DFT results

In12Ir6Sr [R-3m, No. 166] by r2SCAN meta-GGA -> calculated E_gap with SO coupling 0.00 eV
AgPt2PdSc4 [R-3m, No. 166] by r2SCAN meta-GGA -> calculated E_gap with SO coupling 0.00 eV
Bi2Zn2Sr [I4/mmm, No. 139] by HSE06 hybrid DFT -> calculated E_gap with SO coupling 0.00 eV
Mg12SbTe10I [P-4m2, No. 115] by HSE06 hybrid DFT -> calculated E_gap with SO coupling 1.98 eV